DFT results

With r²SCAN+rVV10, we obtain for YHfNO2 [I212121] (at 20 GPa) a calculated electronic band gap of 3.03 eV. With DFT (PBEsol), we obtain for a (112̄0)-oriented film of TiV₂C₂ (about 7 Å thick (on the ordered crystal's own axes), with Mo for the outermost Ti) a density of states within about 0.2 eV of the Fermi energy of 0.713 states/eV per atom, a spin polarisation near the Fermi level of 7.69 % and a highest spin magnetic moment among all atomic sites of 0.291 Bohr magnetons. With DD-RSH-CAM, we obtain for a P atom occupying a Se lattice site (P_{Se}) in monoclinic InSe an E(+/-) - E_VBM of 0.40 eV and an E_CBM - E(+/-) of 1.27 eV. Calculations on Sc₆InAs₂Te₃ [C2/m, monoclinic] with DFT (r2SCAN) yield a reflection dip wavelength λ_dip of 560 nm and a reflectance at the local minimum of the reflection spectrum of 34 %. Calculations on C₁₆H₁₀Fe₄O₁₂S₄ [P1̄, triclinic] with r²SCAN+rVV10 yield a CBM effective mass of 22.00 m_0. Calculations on Cr on Bi's site in Sr4Bi2O9 [P21/c] (site 4e at 0.33 0.51 0.84) with r²SCAN with HSE06 band edges (remark: further charges may be stable) yield an E(+/0) - E_VBM of 1.49 eV and an E_CBM - E(+/0) of 0.87 eV. With DFT (r2SCAN), we obtain for ordered Hf₀.₇₅Ti₀.₂₅Fe [P4/mmm, tetragonal] a bulk modulus B_0 of 167 GPa. With hybrid DFT (HSE06), we obtain for Ni2Te3 [R-3c] a calculated electronic band gap of 0.00 eV. Calculations on ordered Al₀.₅In₀.₅Se [Cm, monoclinic] with DFT (LDA) yield an average volume per atom of 26.3 A^3/atom. Calculations on Sc₃ZrRu [C2/m, monoclinic] with DFT (r2SCAN) yield a magnitude of the Ru quadrupole coupling constant of 59.7 MHz and a position of the highest-frequency peak in the ruthenium NQR spectrum of 17.2 MHz. With DFT (r2SCAN), we obtain for Cu2SnS3 [Cc] a percentage change in lattice constant a for a volume change of 1% of 0.32, a Δb/b (%) per 1% ΔV/V of 0.33 and a % change in c per 1% change in cell volume of 0.34. With DFT (r2SCAN), we obtain for ordered Ga₀.₂₅Al₀.₇₅As [P4̄3m, cubic] a frequency of the highest polar LO mode of 395 1/cm. With hybrid DFT (HSE06), we obtain for HfTiMoCu [P4mm, tetragonal] (on the lattice of HfTiMoPd) (remark: without LO-TO splitting) an ω_max(Γ) of 260 1/cm. Calculations on a Ti atom occupying a Si lattice site (Ti_{Si}) in zircon-type HfSiO₄ with r²SCAN with HSE06 band edges (remark: further charges may be stable) yield a full width at half maximum of the emission band at 300 K for hole capture at charge -1 of 0.72 eV. Calculations on LaGaSe₂ [Pmn2₁, orthorhombic] with DFT (r2SCAN) yield a ΔH_f of -1.58 eV/atom. Calculations on MnZr₂S₄ [Cm, monoclinic] with DFT (r2SCAN) yield a ΔH_f of -1.58 eV/atom.